Simulation summary

tetragonal HfNi2P2 (I4/mmm) by PBEsol+DMFT → Sommerfeld coefficient 3.480 mJ/(mol K²)
trigonal YTiSbO6 (P312) by a learned potential, harmonic, on a structure that the potential relaxed and DFT didn't → first phononic band gap edge ratio from a machine-learned interatomic potential (upper/lower, 1 when there is no gap) 1.05, ZPE (MLIP) 72.8 meV atom⁻¹, vibrational entropy at 298 K by a learned potential 155.7 J/(mol K)
tetragonal KCdSb (P4/nmm) by r2SCAN+rVV10 → isochoric molar heat capacity at 50 K 41.4 J/(mol K), isochoric molar heat capacity at 100 K 63.0 J/(mol K), isochoric molar heat capacity at 200 K 71.7 J/(mol K), isochoric molar heat capacity at 298 K 73.2 J/(mol K), isochoric molar heat capacity at 600 K 74.4 J/(mol K), isochoric molar heat capacity at 1000 K 74.7 J/(mol K)
tetragonal Hf2VB2 (P4/mbm) by r2SCAN → E_hull 15 meV atom⁻¹, cohesive energy 6.63 eV/atom, electronic density of states at the Fermi level N(EF) 0.32 per eV per atom, bare linear specific-heat coefficient γb 3.80 mJ/(mol K²), crystallographic density Dx 10.78 g/cc, spin-orbit-corrected formation energy per atom -0.680 eV/atom
tetragonal La2Ir3CuGe4 (P-4m2) by r2SCAN → E_hull 45 meV atom⁻¹, cohesive energy 5.62 eV/atom, electronic density of states at the Fermi level N(EF) 0.51 per eV per atom, bare linear specific-heat coefficient γb 12.0 mJ/(mol K²), crystallographic density Dx 10.7 g/cc, spin-orbit-corrected formation energy per atom -0.752 eV/atom
hexagonal BaIr2In9 (P6/mmm) by r2SCAN → isochoric molar heat capacity at 50 K 161 J/(mol K), isochoric molar heat capacity at 100 K 245 J/(mol K), isochoric molar heat capacity at 200 K 283 J/(mol K), isochoric molar heat capacity at 298 K 292 J/(mol K), isochoric molar heat capacity at 600 K 298 J/(mol K), isochoric molar heat capacity at 1000 K 299 J/(mol K)
a-Al2HfO5 by r2SCAN+rVV10 (remark: a learned potential made the glass) → phonon contribution to the entropy at 300 K 1.91 k_B per atom, vibrational zero-point energy 82.1 meV atom⁻¹
rhombohedral NaMg3Al6Si6O18(BO3)3(OH)4 (R3m) by r2SCAN → vibrational contribution to the entropy at 50 K 16 J/(mol K), vibrational contribution to the entropy at 100 K 97 J/(mol K), vibrational contribution to the entropy at 200 K 362 J/(mol K), vibrational contribution to the entropy at 298 K 637 J/(mol K), vibrational contribution to the entropy at 600 K 1318 J/(mol K), vibrational contribution to the entropy at 1000 K 1922 J/(mol K)
orthorhombic HfCoNiGa (Imm2) by PBEsol+DMFT → Sommerfeld coefficient 13.000 mJ/(mol K²)
a-SiC0.72N0.28 (mass density 2.302 g cm⁻³) by r2SCAN+rVV10 (remark: a learned potential made the glass) → phonon contribution to the entropy at 300 K 1.43 k_B per atom, vibrational zero-point energy 95.6 meV atom⁻¹
Zr2Cu2In (P42/mnm) by r2SCAN → vibrational contribution to the entropy at 50 K 15.5 J/(mol K), vibrational contribution to the entropy at 100 K 58.5 J/(mol K), vibrational contribution to the entropy at 200 K 129.0 J/(mol K), vibrational contribution to the entropy at 298 K 175.0 J/(mol K), vibrational contribution to the entropy at 600 K 260.0 J/(mol K), vibrational contribution to the entropy at 1000 K 323.5 J/(mol K)
tetragonal Pd4Pt4Al (I4/mmm) by r2SCAN → E_hull 23 meV atom⁻¹, cohesive energy 5.07 eV/atom, electronic density of states at the Fermi level N(EF) 1.10 per eV per atom, bare linear specific-heat coefficient γb 23.31 mJ/(mol K²), crystallographic density Dx 15.29 g/cc, spin-orbit-corrected formation energy per atom -0.316 eV/atom